Calculated properties

Ag<sub>2</sub>CdGeS<sub>4</sub> (Pmn2<sub>1</sub>) was studied in r²SCAN, where its formation energy equals -0.4 eV atom⁻¹.
ZrAu<sub>2</sub> intermetallic (I4/mmm) was studied in revTPSS, where its formation energy equals -0.6 eV atom⁻¹.
rubidium sodium protactinium sulfide (RbNa<sub>3</sub>Pa<sub>4</sub>S<sub>12</sub>) (Im-3) was studied in r2SCAN+rVV10, where its formation energy equals -1.7 eV atom⁻¹.
Mn2InO5 (Pbam) was studied in r2SCAN+U, where its formation energy equals -1.9 eV atom⁻¹.
IrCu<sub>5</sub> intermetallic (Cmmm) was studied in PBEsol, where its formation energy equals 0.1 eV atom⁻¹.
Within r2SCAN+rVV10, cesium thorium plutonium sulfide (Cs<sub>4</sub>Th<sub>3</sub>PuS<sub>8</sub>) (R-3m) is found to have a formation energy of -2.0 eV atom⁻¹.
Within r2SCAN+rVV10, BaAu<sub>2</sub>Bi<sub>2</sub> intermetallic (P2<sub>1</sub>/m) is found to have a formation energy of -0.6 eV atom⁻¹.
Sr2Ir2In3Sn (Cm) was studied in r²SCAN, where its formation energy equals -0.6 eV atom⁻¹.
Within r2SCAN+rVV10, La<sub>7</sub>AsP<sub>5</sub> (Cmcm) is found to have a formation energy of -1.7 eV atom⁻¹.
Within r²SCAN, LaCu4Si2 (Cmmm) is found to have a formation energy of -0.4 eV atom⁻¹.
Within r²SCAN, MgTiRuRh intermetallic (F-43m) is found to have a formation energy of -0.6 eV atom⁻¹.
Within HSE06, K2ScTlCl6 (R3) (R3 order with 80% unlike pairs) is found to have a formation energy of -2.0 eV atom⁻¹.
Within PET-OMat-S (machine-learned potential), VMn2 (I4/mmm) is found to have a formation energy of -0.1 eV atom⁻¹.
Within HSE06, strontium scandium titanium oxide (Sr<sub>2</sub>ScTiO<sub>6</sub>) (Fm-3m) is found to have a formation energy of -3.0 eV atom⁻¹.
Within r2SCAN+rVV10, K₃Pr₂ErTe₆ (C2/m) is found to have a formation energy of -1.7 eV atom⁻¹.
manganese hafnium bromide (MnHfBr<sub>6</sub>) (R-3) was studied in HSE06, where its formation energy equals -1.5 eV atom⁻¹.
Within HSE06+D3, BaIn<sub>2</sub>SiSe<sub>2</sub>S<sub>4</sub> (P3<sub>1</sub>) is found to have a formation energy of -1.1 eV atom⁻¹.
Within r2SCAN0, CeCoIn5 (P4/mmm) is found to have a formation energy of -0.4 eV atom⁻¹.
tantalum aluminum carbide (Ta<sub>3</sub>Al<sub>2</sub>C) (P4<sub>1</sub>32) was studied in WC (remark: doubtful: it includes the strain energy of another functional's geometry), where its formation energy equals -0.5 eV atom⁻¹.
Within PBEsol, MnIrPtAl (F-43m) is found to have a formation energy of -0.5 eV atom⁻¹.
francium rubidium arsenide (FrRb<sub>2</sub>As) (Fm-3m) was studied in r²SCAN, where its formation energy equals -0.4 eV atom⁻¹.
Within r²SCAN, Ca2Mg2Zn (C2/c) is found to have a formation energy of -0.1 eV atom⁻¹.
hafnium titanium nitride (Hf<sub>2</sub>Ti<sub>6</sub>N<sub>7</sub>) (Fm-3m) was studied in r²SCAN, where its formation energy equals -1.8 eV atom⁻¹.
Cs2ReBrCl5 (I4mm) was studied in r2SCAN+rVV10, where its formation energy equals -1.6 eV atom⁻¹.
barium lutetium uranium oxide (Ba<sub>2</sub>LuUO<sub>6</sub>) (I4/m) was studied in r2SCAN+U, where its formation energy equals -3.6 eV atom⁻¹.
manganese tin sulfide (MnSnS<sub>4</sub>) (P2/m) was studied in vdW-DF-C09 (remark: doubtful: it includes the strain energy of another functional's geometry), where its formation energy equals -0.7 eV atom⁻¹.
Ru3Co4Ni (Pm) was studied in MACE-MPA-0 (machine-learned potential), where its formation energy equals 0.2 eV atom⁻¹.
Within MACE-MPA-0 (machine-learned potential), cobalt nitride (Co<sub>6</sub>N) (P-31m) is found to have a formation energy of 0.1 eV atom⁻¹.
Ba<sub>2</sub>Sr<sub>5</sub>Zn intermetallic (Pbam) was studied in r²SCAN, where its formation energy equals 0.0 eV atom⁻¹.
YPt4B (P6/mmm) was studied in r²SCAN, where its formation energy equals -0.8 eV atom⁻¹.
lithium lanthanum telluride (LiLa<sub>2</sub>Te<sub>3</sub>) (Immm) was studied in r2SCAN+rVV10, where its formation energy equals -1.7 eV atom⁻¹.
Within r2SCAN-L, calcium gold antimonide (CaAuSb) (P6<sub>3</sub>mc) is found to have a formation energy of -0.8 eV atom⁻¹.